compound, space group, case, theory, result
Y4P2Se, R-3m, -, r²SCAN+rVV10, net magnetic moment μ 0.0 μB per atom
Cu2Mg2Ba3Sb4, "P-3m1, No. 164", p-type conduction, HSE06 with spin–orbit coupling, highest power factor normalised by the relaxation time at 300 K 2.5 ×10¹⁰ W/(m K² s); highest power factor normalised by the relaxation time at 600 K 7.4 ×10¹⁰ W/(m K² s); highest power factor normalised by the relaxation time at 900 K 14 ×10¹⁰ W/(m K² s)
Zr4Ru2NiGa, R-3m, -0.8% uniaxial strain along [0001], r²SCAN, a 4.644 Å; cell length c 22.50 Å; ρ 8.246 g/cc; mean distance to the closest neighbouring atom 2.757 Å; shortest Ga nearest-neighbour distance 2.872 Å; longest center-to-vertex distance in the Ga coordination polyhedron 3.252 Å
W5Mo11, Pm, -, r²SCAN, ρ × λ (worst axis) 9.03 ×10⁻¹⁶ Ω m²